Calculated properties

According to r2SCAN, TiTa(PO4)3 in R3c, No. 161 (calculated at 300 K) has an isochoric heat capacity per unit volume of 1.91 MJ/(m³ K).
According to r2SCAN, GaPO4 in C2221 (at 300 K) has an isochoric heat capacity per unit volume of 1.90 MJ/(m³ K).